Zn5STe4 in I-4m2; r2SCAN; conventional cell volume: 532.0 Å³; number of formula units Z: 2; volume per atom: 26.60 Å³
Rb2AlGaSe3S in P1; LAK; unit cell volume: 252.1 Å³; number of formula units Z: 1
Co2N in Pbcn; HSE06; unit-cell volume (Z = 4): 104.0 Å³; volume per atom: 8.665 Å³
CoNiSi4 in P4/mmm; GFN1-xTB (tight binding); cell volume V: 84.96 Å³; number of formula units Z: 1; volume per atom: 14.16 Å³
ZrTe2Se in P21/m; vdW-DF3-opt2; volume of the conventional unit cell: 218.5 Å³; number of formula units Z: 2
Li2SnBr6 in P-31m; r²SCAN+D3(BJ); cell volume: 242.9 Å³; number of formula units Z: 1
C17H15NO in P-1; r²SCAN+rVV10; unit-cell volume: 609.3 Å³; number of formula units Z: 2
MgIrLi2 in I4/mmm; PET-OMat-S (machine-learned potential); volume of the conventional unit cell: 117.9 Å³; number of formula units Z: 2
Fe3Pt in R-3m; MACE-MPA-0 (machine-learned potential); cell volume V (hexagonal axes, 12 atoms): 158.5 Å³
TiRhPtAu in I-4m2; r2SCAN; volume of the conventional unit cell: 122.1 Å³; number of atoms in the cell: 8
zinc-blende InAs in F-43m; SCAN; unit cell volume (8 atoms): 225.1 Å³
Hf2InS in P-6m2; r2SCAN; unit cell volume (Z = 1): 79.00 Å³
AlBNAs in Amm2; PET-OMat-S+D3(BJ) (machine-learned potential); unit cell volume (Z = 2): 129.9 Å³; volume per atom: 16.24 Å³
KMnSb2 in I4/mmm; r²SCAN+rVV10; volume of the conventional unit cell (Z = 4): 485.0 Å³
Ag2CdGeSe4 in I-4; PET-MAD-S 1.6 (machine-learned potential); unit cell volume (Z = 2): 423.0 Å³; volume per atom: 26.44 Å³
TaW2ZrSe8 in Pmm2; r²SCAN+D3(BJ); volume of the unit cell: 264.1 Å³; number of formula units Z: 1